First-principles data

The Mg_Hf-Ti_Hf associate in ferroelectric orthorhombic HfO2 was studied in PBE0 (remark: the host may rearrange around Mg_Hf–Ti_Hf(0); the host may rearrange around Mg_Hf(0)), where its Eb for Mg_Hf^0 + Ti_Hf^0 → (Mg_Hf-Ti_Hf)^0 (isolated defects minus complex) equals 0.98 eV.